At the HSE06 level, tetragonal nickel monogermanide (P4/nmm) (-4.5% biaxial strain in the (110) plane) shows a density of states N(E) averaged over approximately E_F ± 0.2 eV of 0.237 states/eV per atom, a mean Fermi velocity ⟨v_F⟩ of 7.523 10⁵ m/s, a ΔE vs. the undeformed cell of 73.00 meV atom⁻¹ and a mean in-plane stress (negative in compression) of -22.72 GPa.
According to r²SCAN, orthorhombic Y2Ni3Si5 (Ibam) has a bulk modulus K of 143 GPa.
According to HSE06, MgZnTeSe (R3m) has a high-frequency dielectric constant of 5.65, a refractive index of 2.38, a birefringence magnitude of 0.066, a normal-incidence reflectivity from ε_∞ of 0.166 and a high-frequency polarizability α_∞ of 15.8 Å³ per formula unit.
At the r²SCAN level, cubic Cu3Ru4O12 (Im-3) shows a bulk modulus K of 241 GPa.
At the r²SCAN level, Ba4NiAgO8 (Cmmm) (+2% uniaxial strain along [100]) shows a magnetic moment of 0.05 μB per atom.
According to r²SCAN, monoclinic Na5OsO6 (C2/m) has a bulk modulus K of 66 GPa.
According to HSE06, In4S3 (Pnnm) has a calculated E_g^dir of 1.05 eV and a calculated SOC-corrected band gap of 1.03 eV.
At the LDA (VWN) level, rhombohedral GaAl2Ge (R3m) shows a density of states N(E) averaged over approximately E_F ± 0.2 eV of 0.280 states/eV per atom and a mean Fermi velocity ⟨v_F⟩ of 9.949 10⁵ m/s.
According to GGA-PBEsol, a neutral Au vacancy in La2Rh2Au (P4/mbm) (30-atom cell) has a density of states N(E) averaged over approximately E_F ± 0.4 eV of 0.599 states/eV per atom.
According to r2SCAN+rVV10, the 119Sn Mössbauer spectrum of CuScSnTe3 (C2/m) has a Sn isomer shift δ (vs. CaSnO3 or SnO2) of 3.64 mm/s, a Sn quadrupole splitting of -0.63 mm/s, an electric field gradient (EFG) V_zz at tin nuclei of 7.30 ×10²¹ V/m² and a quadrupole asymmetry parameter for tin of 0.51.
At the r²SCAN level, monoclinic FeAuSi2 (Cc) shows a crystallographic density D_x of 9.36 g cm⁻³, an E_hull (compound itself excluded from the hull) of 79 meV atom⁻¹, a cohesive energy of 4.49 eV/atom and a total density of states (TDOS) at E_F of 0.23 per eV per atom.
According to r²SCAN, HfTi4Ni (P4/mmm) has a PDOS(E_F) of hafnium 5d orbitals per eV per atom of Hf of 1.14, a PDOS(E_F) of titanium 3d orbitals per eV per atom of Ti of 0.92 and a PDOS(E_F) of nickel 3d orbitals per eV per atom of Ni of 0.50.